Calculated properties

formula & symmetry & method & result \\
\hline
LaNbO4 & P-4m2, no. 115 & LAK & unit cell volume 77.99 Å³; number of formula units Z 1 \\
Rb4CuAuP2 & C2/m, no. 12 & r2SCAN+rVV10 & unit cell volume (Z = 2) 466.1 Å³ \\
Gd3AlO & P-4m2, no. 115 & DFT-HSE06 & unit cell volume 109.9 Å³; number of atoms in the cell 5 \\
C15H11AsOS2 & Cc, no. 9 & r2SCAN+rVV10 & unit cell volume (Z = 4) 1376 Å³ \\